Simulation summary

According to r²SCAN+rVV10 shifted to the HSE06 gap, C8H5BrO3 in P21/c has a direct optical absorption onset E_onset at 1 μm⁻¹ of 3.11 eV, a calculated offset of the absorption onset above the band gap of 0.01 eV, a direct optical absorption onset E_onset at 10 μm⁻¹ of 3.21 eV, a direct absorption coefficient at 589 nm of 0.00 per μm and an ideal solar cell efficiency for a 0.5 μm thick absorber with direct absorption only of 3.4 %.
According to r2SCAN, rhombohedral InZr2(PO4)3 in R-3c has an rms vibrational amplitude of oxygen in the c direction at 298 K of 0.118 Å and a root mean square atomic displacement (O, ⊥ c, 298 K) of 0.123 Å.
At the HSE06 with spin–orbit coupling level, hexagonal BaCuAs in P6_3/mmc shows an effective mass of electrons of 0.40 m_e.
At the r2SCAN level, antiperovskite K3AuO shows an optical dielectric constant calculated with r2SCAN of 4.32.
At the HSE06 level, Y2VO5 in C2/c (remark: the magnetic order is undecided) shows a largest atomic magnetic moment of 0.71 μB, a magnetization of 0.10 T and an E(lowest non-FM order) − E(FM) of 0.0 meV per magnetic atom.
At the r²SCAN+rVV10 level, trigonal AsTeBr in P3m1 shows a cell volume per atom of 28.7 A^3/atom.
According to MS-PBEl, orthorhombic In2BiS4 in Imma (under uniaxial strain of +3% in the [010] direction) (remark: doubtful: the average over energy may be far from the value at the Fermi level itself, and can even change the other way) has a DOS within ~0.4 eV of E_F of 0.251 states/eV per atom.
According to r2SCAN, cubic Er4Os7Ge6 in Im-3m has an unscreened plasma frequency of 2.58 eV, a √⟨v_F²⟩ of 2.33 ×10⁵ m/s and a product of resistivity and mean free path of 19.1 ×10⁻¹⁶ Ω m².
At the r2SCAN level, Ti2AlN on AlGaN2(0001) shows a specific interfacial energy of -1.97 J/m2.
At the r2SCAN level, SrAg6P2 in P4/mmm shows a reflectivity at 450 nm of 42 %, a reflectivity at 550 nm of 45 %, a reflectivity at 633 nm of 40 % and a reflectivity at 650 nm of 39 %.
According to SevenNet-0+D3(BJ) (machine-learned potential), HfTi2SiO8 in Immm has a bulk elastic modulus of 220 GPa.
According to HSE06, the complex formed by an aluminum substitutional on hafnium and an oxygen vacancy in HfZrO4 in Pc (ordered arrangement of the alloy atoms) (remark: shallow levels aren't counted) has a q_max (most positive stable charge) of 2 e and a minimum stable charge of -3 e.
At the HSE06 level, monoclinic Zn2VO4 in C2/m (remark: doubtful) shows a calculated E_gap of 2.87 eV.
According to r2SCAN, tetragonal LaRuRhGa2 in I-4m2 has a T_c (μ* = 0.10) of 0.15 K and a T_c (μ* = 0.16) of 0.00 K.
At the HSE06 level, a silicon substitutional on antimony in monoclinic Li3Zn2SbO6 in C2/m shows a charge-state transition level (0/-) referenced to the VBM of 0.92 eV and a charge-state transition level (0/-) under the CBM of 3.63 eV.
According to r2SCAN, orthorhombic V2Co3Ir3 in Pmmm has a bulk elastic modulus of 244 GPa.
At the r²SCAN with spin–orbit coupling level, orthorhombic Ce(AsO4)F in Pnma shows a carrier concentration n = p in the undoped material at 900 K of 6.9e+16 cm⁻³.
According to r²SCAN+rVV10, monoclinic RbAcMnSe3 in P2_1/m has an energy above the convex hull of 65 meV atom⁻¹, a cohesion energy of 4.37 eV/atom, a ρ of 4.89 g/cm3 and a formation energy per atom including spin-orbit coupling of -1.667 eV/atom.
According to r2SCAN, monoclinic Ba2AgIn2 in C2/m has an optical dielectric constant (real part, 633 nm) of -1.1 and an imaginary part of the dielectric constant at a wavelength of 633 nm of 21.
According to r2SCAN, Ce2RuRh3P4 in P-4m2 has an electronic density of states at the Fermi level N(E_F) of 0.62 per eV per atom.
At the HSE06 with spin–orbit coupling level, trigonal WMo2Se2S4 in P3m1 shows a S (undoped, 600 K) of -277 uV/K and a S (undoped, 900 K) of -193 uV/K.
According to PBEsol, a selenium substitutional on bromine in tetragonal Y2O2BrI in P4mm (sublattice concentration 1/4) has a total magnetization of the cell of 1 μB.
At the r2SCAN level, MgFe2P2 in I4/mmm shows a reflectivity at 450 nm of 38 %, a reflectivity at 550 nm of 44 %, a reflectivity at 633 nm of 46 % and a reflectivity at 650 nm of 48 %.
At the r²SCAN+rVV10 level, C14H13NO4 in Pc shows a C46 of 3.6 GPa.
At the HSE06 level, Li2BiSbTe4 in P2/m shows a calculated E_gap of 1.28 eV.
According to r²SCAN+U+rVV10, monoclinic TlCdVCl6 in C2/c has an E_form of -1.36 eV/atom.
At the r²SCAN with HSE06 band edges level, the interface between crystalline Mo3YN4 and a-ZrO2 (remark: a learned potential made the glass; doubtful) shows a hole barrier height of 4.116 eV.
According to r2SCAN, cubic PdPtAgIn in F-43m has a D(E_F) with spin-orbit interaction of 0.38 per eV per atom.
At the r²SCAN+rVV10 level, orthorhombic RbCu2TaTe4 in Ama2 shows an E_form of -0.53 eV/atom.
At the HLE17 level, monoclinic CsNaO2 in C2/c (remark: doubtful) shows a harmonic mean of the directional hole effective masses of 4.267 m_e.
According to r2SCAN, LaFeGe3 in I4mm (-1.5% biaxial strain in the (001) plane) has a strain component in the direction normal to (001) of 1.148 %.
According to r2SCAN, monoclinic Y2MoCrC3 in Cm has a site-averaged Cr spin moment (incl. induced contributions) of 0.90 μB.